Computed values

Al4 In1 P5 (#160) by PET-OMat-S (machine-learned potential) → conventional cell volume (hexagonal axes) 656.9 Å³, number of formula units Z 3
In1 P1 Sc2 (#166) by r²SCAN → conventional cell volume (hexagonal axes, Z = 3) 263.3 Å³, volume per atom 21.94 Å³
B2S2O9 (C2) by r²SCAN+D3(BJ) → conventional cell volume (Z = 2) 272.0 Å³
Au2 Gd2 In1 (#127) by HSEsol → conventional cell volume 234.8 Å³, number of formula units Z 2
Ag7 Cu3 (#123) by EAM (force field) → conventional cell volume 154.7 Å³, number of atoms in the cell 10
Hf1 Mg2 O6 Zr1 (#87) by GGA-PBE → conventional cell volume (20 atoms) 251.0 Å³
Mg1 N2 Rh2 Zn1 (#123) by HSE12s → conventional cell volume 70.83 Å³, number of formula units Z 1, volume per atom 11.81 Å³
NbTi2Si2Ge (P2/m) by GGA-PBEsol → conventional cell volume 90.93 Å³, number of atoms in the cell 6, volume per atom 15.15 Å³
Al2 La1 O6 Sc1 (#121) by PET-OMat-S (machine-learned potential) → conventional cell volume (Z = 2) 208.5 Å³
Al1 As2 In3 P2 (#42) by LDA → conventional cell volume 785.6 Å³, number of formula units Z 4
Bi1 Ru1 Ta1 (#216) by SCAN+rVV10 → conventional cell volume (12 atoms) 239.9 Å³
C1 Li6 Se1 (#187) by r²SCAN → conventional cell volume (8 atoms) 107.4 Å³